First-principles data

Fe3H (space group P4/nmm) | r2SCAN meta-GGA | volume of the unit cell 74.80 Å³ | number of formula units Z 2